First-principles data

We ran r2SCAN+rVV10 on tetragonal Ag2SnSbSe4 (I4/mmm) and found that its electric field gradient (EFG) Vzz at silver nuclei is 0.97 ×10²¹ V/m², its quadrupole asymmetry parameter for silver is 0.00, its electric field gradient (EFG) Vzz at tin nuclei is -3.26 ×10²¹ V/m², its quadrupole asymmetry parameter for tin is 0.00, its electric field gradient (EFG) Vzz at antimony nuclei is -2.48 ×10²¹ V/m² and its quadrupole asymmetry parameter for antimony is 0.00.